First-principles data

GaAl4N2As3 (I-4m2) by r²SCAN -> lowest optical phonon at the zone centre (negative if imaginary) 72.34 cm⁻¹
Pb2SeTe (Pmm2), uniaxial [010] strain of +2.4% by DFT-LDA -> lowest optical phonon at the zone centre (negative if imaginary) -54.83 cm⁻¹
copper scandium oxide (CuSc2O) (R3m) by GGA-PBEsol -> lowest optical phonon at the zone centre (negative if imaginary) 138.0 cm⁻¹
lanthanum yttrium gallium silicide (LaYGaSi) (F-43m) by PET-OMAD-S (machine-learned potential) -> lowest optical phonon at the zone centre (negative if imaginary) 131.7 cm⁻¹
indium copper selenide (InCuSe2) (R-3m), lattice fixed to that of YCuSe2 by r²SCAN -> lowest optical phonon at the zone centre (negative if imaginary) 65.26 cm⁻¹
indium arsenide (InAs) (P4/nmm) by HSE06+D3(BJ) -> lowest optical phonon at the zone centre (negative if imaginary) 59.05 cm⁻¹
indium gallium phosphide (InGa2P3) (I-4m2) by GAM -> lowest optical phonon at the zone centre (negative if imaginary) 89.28 cm⁻¹
Au-Ag-Zn compound AuAg2Zn (P4/mmm), lattice fixed to that of AuCu2Zn by HSE -> lowest optical phonon at the zone centre (negative if imaginary) 127.1 cm⁻¹
cadmium zinc telluride (Cd2Zn5Te7) (R3m) by Stillinger-Weber (force field) -> lowest optical phonon at the zone centre (negative if imaginary) 22.23 cm⁻¹
Sc-Cd compound Sc2Cd (Cmcm) by PET-OMat-S (machine-learned potential) -> lowest optical phonon at the zone centre (negative if imaginary) 42.34 cm⁻¹
B3Al2P4As (R3m) by GGA-PBEsol -> lowest optical phonon at the zone centre (negative if imaginary) 49.33 cm⁻¹
Ir-Pt-Al compound Ir3PtAl4 (P2/m) by PET-MAD-S 1.6 (machine-learned potential) -> lowest optical phonon at the zone centre (negative if imaginary) 67.77 cm⁻¹
iron silicide (FeSi2) (I4/mcm) by r²SCAN (remark: not the ground state) -> lowest optical phonon at the zone centre (negative if imaginary) 214.8 cm⁻¹
LiClF6 (R-3) by HSE (remark: doubtful: it relaxed to a cell whose proportions differ from the given one's by over 8%) -> lowest optical phonon at the zone centre (negative if imaginary) -212.9 cm⁻¹
Pd2Si (I4/mmm) by DFT-LDA -> lowest optical phonon at the zone centre (negative if imaginary) 99.50 cm⁻¹
GaAlBAs3 (P3m1) by WC -> lowest optical phonon at the zone centre (negative if imaginary) 56.90 cm⁻¹
cesium rubidium thallium chloride (Cs2RbTlCl4) (I4/mmm), uniaxial [001] strain of -1% by r²SCAN -> lowest optical phonon at the zone centre (negative if imaginary) -52.54 cm⁻¹
Hf3Sn (Pm-3n), on the lattice of Nb3Sn by PET-OMat-S (machine-learned potential) -> lowest optical phonon at the zone centre (negative if imaginary) 94.59 cm⁻¹
silver tantalum niobium oxide (Ag2TaNb5O16) (P1) by SevenNet-0 (machine-learned potential) -> lowest optical phonon at the zone centre (negative if imaginary) 52.08 cm⁻¹
Sr-Pd-Cd compound SrPdCd (P-6m2) by SevenNet-l3i5 (machine-learned potential) -> lowest optical phonon at the zone centre (negative if imaginary) 51.02 cm⁻¹
Ti-W-Zn compound TiWZn4 (F-43m) by MACE-MPA-0 (machine-learned potential) -> lowest optical phonon at the zone centre (negative if imaginary) 80.96 cm⁻¹
Cd3In2GaP3Se3 (Cm), +1.6% biaxial (010) strain at constant perpendicular cell length by GGA-PBEsol -> lowest optical phonon at the zone centre (negative if imaginary) 46.49 cm⁻¹
Pt2SSe (P-4m2) by SG4 -> lowest optical phonon at the zone centre (negative if imaginary) 96.94 cm⁻¹
Rh-Ni-Al compound RhNi3Al4 (Im-3m) by HSE -> lowest optical phonon at the zone centre (negative if imaginary) 120.5 cm⁻¹